- ordered CaS₀.₅Se₀.₅ [R3̄m], -1.5% (0001) biaxial strain: WC strain energy per atom 3.966 meV/atom, average in-plane stress (tensile positive) -1.667 GPa